orthorhombic NiHfAs2 (space group Pbam) was studied in PET-MAD, harmonic, at constant volume, on a structure that the potential relaxed and DFT didn't, where its MLIP harmonic CV(298 K) equals 94.4 J/(mol K).
Within r2SCAN+rVV10, monoclinic InPtTe4 (space group C2/m) is found to have a formation energy relative to the convex hull of 70 meV per atom, a cohesion energy of 3.45 eV/atom, an electronic density of states at the Fermi level N(EF) of 0.38 per eV per atom, a bare electronic specific heat coefficient γ of 5.34 mJ/(mol K²), a density of 8.19 g/cm3 and an energy of formation including the spin-orbit interaction of -0.313 eV/atom.
trigonal Nb2TaZrN4 (space group P3m1) was studied in PBEsol+DMFT, where its electronic specific-heat coefficient γ equals 3.744 mJ/(mol K²).
Within DFT-r2SCAN, orthorhombic ordered Hf0.5Ti0.5Si (space group Pmc21) is found to have a formation energy relative to the convex hull of 29 meV per atom, a cohesion energy of 5.90 eV/atom, an electronic density of states at the Fermi level N(EF) of 0.22 per eV per atom, a bare electronic specific heat coefficient γ of 1.06 mJ/(mol K²), a density of 7.37 g/cm3 and an energy of formation including the spin-orbit interaction of -0.802 eV/atom.